Calculated properties

CB electrons in Ca₃SeO₆ (space group R3̄, rhombohedral) was studied in HSE06 + SOC, where its thermopower at 600 K for a doping level of 1e+18 cm⁻³ equals -546 uV/K, its thermopower at 600 K for a doping level of 1e+19 cm⁻³ equals -349 uV/K, its thermopower at 600 K for a doping level of 1e+20 cm⁻³ equals -168 uV/K and its thermopower at 600 K for a doping level of 1e+21 cm⁻³ equals -50 uV/K.
Holes in wurtzite-derived Mg2SbN3 (space group Cmc21) was studied in r²SCAN + SOC, where its thermopower at 600 K for a doping level of 1e+18 cm⁻³ equals 716 uV/K, its thermopower at 600 K for a doping level of 1e+19 cm⁻³ equals 518 uV/K, its thermopower at 600 K for a doping level of 1e+20 cm⁻³ equals 326 uV/K and its thermopower at 600 K for a doping level of 1e+21 cm⁻³ equals 168 uV/K.
Within r²SCAN + SOC, CB electrons in Sr₂SnS₃ (space group Immm, orthorhombic) is found to have a thermopower at 600 K for a doping level of 1e+18 cm⁻³ of -622 uV/K, a thermopower at 600 K for a doping level of 1e+19 cm⁻³ of -424 uV/K, a thermopower at 600 K for a doping level of 1e+20 cm⁻³ of -233 uV/K and a thermopower at 600 K for a doping level of 1e+21 cm⁻³ of -71 uV/K.
Within HSE06 + SOC, p-type conduction in TaMoN (space group P4/nmm, tetragonal) is found to have a thermopower at 600 K for a doping level of 1e+18 cm⁻³ of 5 uV/K, a thermopower at 600 K for a doping level of 1e+19 cm⁻³ of 5 uV/K, a thermopower at 600 K for a doping level of 1e+20 cm⁻³ of 5 uV/K and a thermopower at 600 K for a doping level of 1e+21 cm⁻³ of 2 uV/K.
Holes in Cs2PdAs2 (space group Cmcm) was studied in r²SCAN + SOC (remark: The undoped crystal's own electrons and holes change the coefficient by 10 μV/K or more up to 10¹⁹ per cm³ at 900 K, and the second set's often at heavier doping and lower temperature too. Those values hang on the gap, and on giving electrons and holes the same relaxation time. r2SCAN usually makes a gap too narrow. HSE06 gives these bands a gap of 1.40 eV), where its thermopower at 600 K for a doping level of 1e+18 cm⁻³ equals 728 uV/K, its thermopower at 600 K for a doping level of 1e+19 cm⁻³ equals 532 uV/K, its thermopower at 600 K for a doping level of 1e+20 cm⁻³ equals 335 uV/K and its thermopower at 600 K for a doping level of 1e+21 cm⁻³ equals 144 uV/K.
Within HSE06 + SOC, holes in MgCd3Te4 (space group Amm2) is found to have a thermopower at 600 K for a doping level of 1e+18 cm⁻³ of 577 uV/K, a thermopower at 600 K for a doping level of 1e+19 cm⁻³ of 380 uV/K, a thermopower at 600 K for a doping level of 1e+20 cm⁻³ of 194 uV/K and a thermopower at 600 K for a doping level of 1e+21 cm⁻³ of 60 uV/K.
Within r²SCAN + SOC, holes in CsPt2Se3 (space group R-3m) (remark: The undoped crystal's own electrons and holes change the coefficient by 10 μV/K or more up to 10¹⁹ per cm³ at 900 K, and the second set's often at heavier doping and lower temperature too. Those values, of which some even have their sign reversed, hang on the gap, and on giving electrons and holes the same relaxation time. r2SCAN usually makes a gap too narrow. HSE06 gives these bands a gap of 1.59 eV) is found to have a thermopower at 600 K for a doping level of 1e+18 cm⁻³ of 731 uV/K, a thermopower at 600 K for a doping level of 1e+19 cm⁻³ of 534 uV/K, a thermopower at 600 K for a doping level of 1e+20 cm⁻³ of 337 uV/K and a thermopower at 600 K for a doping level of 1e+21 cm⁻³ of 153 uV/K.
Electrons in Sr3(BO3)As (space group P63/mmc) was studied in r²SCAN + SOC, where its thermopower at 600 K for a doping level of 1e+18 cm⁻³ equals -483 uV/K, its thermopower at 600 K for a doping level of 1e+19 cm⁻³ equals -296 uV/K, its thermopower at 600 K for a doping level of 1e+20 cm⁻³ equals -178 uV/K and its thermopower at 600 K for a doping level of 1e+21 cm⁻³ equals -118 uV/K.
Holes in Zn3MoN4 (space group Pmn21) was studied in r²SCAN + SOC, where its thermopower at 600 K for a doping level of 1e+18 cm⁻³ equals 678 uV/K, its thermopower at 600 K for a doping level of 1e+19 cm⁻³ equals 480 uV/K, its thermopower at 600 K for a doping level of 1e+20 cm⁻³ equals 290 uV/K and its thermopower at 600 K for a doping level of 1e+21 cm⁻³ equals 139 uV/K.
Within r²SCAN + SOC, p-type conduction in Li₂Sr₆Cr₂ON₈ (space group P1̄, triclinic) is found to have a thermopower at 600 K for a doping level of 1e+18 cm⁻³ of 770 uV/K, a thermopower at 600 K for a doping level of 1e+19 cm⁻³ of 572 uV/K, a thermopower at 600 K for a doping level of 1e+20 cm⁻³ of 374 uV/K and a thermopower at 600 K for a doping level of 1e+21 cm⁻³ of 177 uV/K.
CB electrons in PbB₄O₇ (space group Pmn2₁, orthorhombic) was studied in HSE06 + SOC, where its thermopower at 600 K for a doping level of 1e+18 cm⁻³ equals -565 uV/K, its thermopower at 600 K for a doping level of 1e+19 cm⁻³ equals -368 uV/K, its thermopower at 600 K for a doping level of 1e+20 cm⁻³ equals -182 uV/K and its thermopower at 600 K for a doping level of 1e+21 cm⁻³ equals -41 uV/K.
Within r²SCAN + SOC, p-type conduction in CdIn₂Se₄ (space group I4̄2m, tetragonal) is found to have a thermopower at 600 K for a doping level of 1e+18 cm⁻³ of 617 uV/K, a thermopower at 600 K for a doping level of 1e+19 cm⁻³ of 422 uV/K, a thermopower at 600 K for a doping level of 1e+20 cm⁻³ of 243 uV/K and a thermopower at 600 K for a doping level of 1e+21 cm⁻³ of 107 uV/K.
Electrons in Ba3SrTi4O12 (space group I4mm) was studied in HSE06 + SOC, where its thermopower at 600 K for a doping level of 1e+18 cm⁻³ equals -613 uV/K, its thermopower at 600 K for a doping level of 1e+19 cm⁻³ equals -415 uV/K, its thermopower at 600 K for a doping level of 1e+20 cm⁻³ equals -225 uV/K and its thermopower at 600 K for a doping level of 1e+21 cm⁻³ equals -68 uV/K.
Within HSE06 + SOC, electrons in BiScSe3 (space group P21/m) is found to have a thermopower at 600 K for a doping level of 1e+18 cm⁻³ of -525 uV/K, a thermopower at 600 K for a doping level of 1e+19 cm⁻³ of -330 uV/K, a thermopower at 600 K for a doping level of 1e+20 cm⁻³ of -153 uV/K and a thermopower at 600 K for a doping level of 1e+21 cm⁻³ of -36 uV/K.
CB electrons in GeSi₂As₃ (space group C2/m, monoclinic) was studied in HSE06 + SOC, where its thermopower at 600 K for a doping level of 1e+18 cm⁻³ equals -573 uV/K, its thermopower at 600 K for a doping level of 1e+19 cm⁻³ equals -376 uV/K, its thermopower at 600 K for a doping level of 1e+20 cm⁻³ equals -190 uV/K and its thermopower at 600 K for a doping level of 1e+21 cm⁻³ equals -69 uV/K.
Within HSE06 + SOC, p-type conduction in Suzuki-type Li₆MgBr₈ is found to have a thermopower at 600 K for a doping level of 1e+18 cm⁻³ of 739 uV/K, a thermopower at 600 K for a doping level of 1e+19 cm⁻³ of 541 uV/K, a thermopower at 600 K for a doping level of 1e+20 cm⁻³ of 344 uV/K and a thermopower at 600 K for a doping level of 1e+21 cm⁻³ of 157 uV/K.
Holes in K3LiP2O7 (space group C2221) was studied in HSE06 + SOC (remark: The holes are so heavy that they may hop rather than move in bands, which the calculation assumes), where its thermopower at 600 K for a doping level of 1e+18 cm⁻³ equals 820 uV/K, its thermopower at 600 K for a doping level of 1e+19 cm⁻³ equals 622 uV/K, its thermopower at 600 K for a doping level of 1e+20 cm⁻³ equals 423 uV/K and its thermopower at 600 K for a doping level of 1e+21 cm⁻³ equals 224 uV/K.
Holes in K2MoO4 (space group C2/m) was studied in r²SCAN + SOC, where its thermopower at 600 K for a doping level of 1e+18 cm⁻³ equals 743 uV/K, its thermopower at 600 K for a doping level of 1e+19 cm⁻³ equals 545 uV/K, its thermopower at 600 K for a doping level of 1e+20 cm⁻³ equals 348 uV/K and its thermopower at 600 K for a doping level of 1e+21 cm⁻³ equals 160 uV/K.
P-type conduction in Cu₂HgSiSeS₃ (space group Cm, monoclinic) was studied in r²SCAN + SOC (remark: The undoped crystal's own electrons and holes change the coefficient by 10 μV/K or more up to 10¹⁸ per cm³ at 600 K and up to 10¹⁹ at 900 K, and the second set's often at heavier doping and lower temperature too. Those values, of which some even have their sign reversed, hang on the gap, and on giving electrons and holes the same relaxation time. r2SCAN usually makes a gap too narrow. HSE06 gives these bands a gap of 1.39 eV), where its thermopower at 600 K for a doping level of 1e+18 cm⁻³ equals 597 uV/K, its thermopower at 600 K for a doping level of 1e+19 cm⁻³ equals 539 uV/K, its thermopower at 600 K for a doping level of 1e+20 cm⁻³ equals 347 uV/K and its thermopower at 600 K for a doping level of 1e+21 cm⁻³ equals 174 uV/K.
Within r²SCAN + SOC, p-type conduction in Sr₄Bi₆O₁₉ (space group I23, cubic) (remark: The undoped crystal's own electrons and holes change the coefficient by 10 μV/K or more up to 10¹⁹ per cm³ at 600 K and up to 10²⁰ at 900 K, and the second set's often at heavier doping and lower temperature too. Those values, of which some even have their sign reversed, hang on the gap, and on giving electrons and holes the same relaxation time. r2SCAN usually makes a gap too narrow. HSE06 gives these bands a gap of 1.57 eV; The holes are so heavy that they may hop rather than move in bands, which the calculation assumes) is found to have a thermopower at 600 K for a doping level of 1e+18 cm⁻³ of -574 uV/K, a thermopower at 600 K for a doping level of 1e+19 cm⁻³ of 439 uV/K, a thermopower at 600 K for a doping level of 1e+20 cm⁻³ of 417 uV/K and a thermopower at 600 K for a doping level of 1e+21 cm⁻³ of 214 uV/K.
Holes in BaTa2O6 (space group P-31m) was studied in r²SCAN + SOC, where its thermopower at 600 K for a doping level of 1e+18 cm⁻³ equals 647 uV/K, its thermopower at 600 K for a doping level of 1e+19 cm⁻³ equals 450 uV/K, its thermopower at 600 K for a doping level of 1e+20 cm⁻³ equals 264 uV/K and its thermopower at 600 K for a doping level of 1e+21 cm⁻³ equals 142 uV/K.
P-type conduction in wurtzite-stannite Cu₂CdGeS₄ (space group Pmn2₁, orthorhombic) was studied in HSE06 + SOC, where its thermopower at 600 K for a doping level of 1e+18 cm⁻³ equals 650 uV/K, its thermopower at 600 K for a doping level of 1e+19 cm⁻³ equals 453 uV/K, its thermopower at 600 K for a doping level of 1e+20 cm⁻³ equals 267 uV/K and its thermopower at 600 K for a doping level of 1e+21 cm⁻³ equals 118 uV/K.
Within HSE06 + SOC, CB electrons in alpha-Zn₃V₂O₈ is found to have a thermopower at 600 K for a doping level of 1e+18 cm⁻³ of -796 uV/K, a thermopower at 600 K for a doping level of 1e+19 cm⁻³ of -598 uV/K, a thermopower at 600 K for a doping level of 1e+20 cm⁻³ of -400 uV/K and a thermopower at 600 K for a doping level of 1e+21 cm⁻³ of -203 uV/K.
Within r²SCAN + SOC, holes in LuTa3O9 (space group P21/m) is found to have a thermopower at 600 K for a doping level of 1e+18 cm⁻³ of 812 uV/K, a thermopower at 600 K for a doping level of 1e+19 cm⁻³ of 613 uV/K, a thermopower at 600 K for a doping level of 1e+20 cm⁻³ of 415 uV/K and a thermopower at 600 K for a doping level of 1e+21 cm⁻³ of 219 uV/K.